## NaAuS2 (C2/m)
vdW-DF results
conventional cell volume: 197.3 Å³
number of formula units Z: 2

## ZrTe (zirconium monotelluride) (P4/nmm)
PET-OMat-S (machine-learned potential) results
conventional cell volume (4 atoms): 104.8 Å³
volume per atom: 26.20 Å³

## TiAl<sub>2</sub>InO<sub>6</sub> (P1)
r²SCAN+U results
conventional cell volume: 99.20 Å³
number of atoms in the cell: 10

## Bi<sub>2</sub>Ba<sub>2</sub>O<sub>5</sub> (Ima2)
PBEsol results
conventional cell volume (36 atoms): 695.0 Å³